Simulation summary

CoAl in P-6m2 by PET-OMat-S (machine-learned potential) => cell volume V (2 atoms) 24.58 Å³
CaLu2FeO6 in R-3 by PBEsol => conventional cell volume (hexagonal axes, 30 atoms) 358.4 Å³